Zn3InGaO6 [R3m] by DFT (r2SCAN) -> per cent change in a-axis length for a unit-cell volume change of 1 per cent 0.34, per cent change in c-axis length for a unit-cell volume change of 1 per cent 0.33
Ti₃Nb₂C₄ [C2/m] by DFT (r2SCAN) -> per cent change in a-axis length for a unit-cell volume change of 1 per cent 0.36, per cent change in b-axis length for a unit-cell volume change of 1 per cent 0.34, per cent change in c-axis length for a unit-cell volume change of 1 per cent 0.38
Hf2CN [R-3m] by DFT (r2SCAN) -> per cent change in a-axis length for a unit-cell volume change of 1 per cent 0.33, per cent change in c-axis length for a unit-cell volume change of 1 per cent 0.34
φ-AgIn₂ by DFT (r2SCAN) -> per cent change in a-axis length for a unit-cell volume change of 1 per cent 0.33, per cent change in c-axis length for a unit-cell volume change of 1 per cent 0.34
Mo₂Ga₂C [P6₃/mmc] by DFT (r2SCAN) -> per cent change in a-axis length for a unit-cell volume change of 1 per cent 0.40, per cent change in c-axis length for a unit-cell volume change of 1 per cent 0.21